Computed values

r2SCAN+rVV10 with HSE06 band edges predicts that the hafnium vacancy (V$_{\mathrm{Hf}}$) in Ba$_2$HfSe$_2$S$_2$ (I4/mmm) (under the most favorable growth conditions for the defect) (remark: further charges may be stable) has a formation energy for E$_F$ in the middle of the band gap of 2.16 eV.
r2SCAN with HSE06 band edges predicts that calcium-site cobalt (Co$_{\mathrm{Ca}}$) in SrCa$_5$S$_6$ (C2/m) (Wyckoff site 4h, x = 0, y = 0.17, z = 0.5, growth conditions giving the lowest defect formation energy) has a formation energy for E$_F$ in the middle of the band gap of 1.35 eV.
r2SCAN with HSE06 band edges gives silicon-site vanadium in 10H-SiC (P3m1) (1c (2/3, 1/3, 0.7), at the chemical potentials most favorable to the defect) a formation energy for E$_F$ in the middle of the band gap of 2.56 eV.
r2SCAN+rVV10 with HSE06 band edges gives fluorine-site sulfur (S$_{\mathrm{F}}$) in SnB$_2$O$_3$F$_2$ (P31m) (under the most favorable growth conditions for the defect) (remark: further charges may be stable) a formation energy for E$_F$ in the middle of the band gap of 1.63 eV.